Calculations on the Eu_In defect in a-In2O3 (mean over sites) with hybrid DFT (HSE06) (remark: this method missed its lab check; a learned potential made the glass; only 3 of 6 sites gave a value) yield a vertical charge transition level above the VBM, charge +1 to 0 of 2.05 eV and a vertical (Franck–Condon) +1 → 0 transition level below the CBM of 0.08 eV.

With hybrid DFT (HSE06), we obtain for Ir on Hf's site in amorphous HfSiO4 (mean over sites) (remark: this method missed its lab check; a learned potential made the glass) a vertical charge transition level above the VBM, charge -3 to -2 of 3.13 eV and a vertical (Franck–Condon) -3 → -2 transition level below the CBM of 2.81 eV.

With hybrid DFT (HSE06), we obtain for the H_O defect in a-Hf2Si2N2O5 (mean over sites) (remark: this method missed its lab check in oxides; a learned potential made the glass; only 2 of 6 sites gave a value) a vertical charge transition level above the VBM, charge 0 to -1 of 3.88 eV and a vertical (Franck–Condon) 0 → -1 transition level below the CBM of 0.58 eV.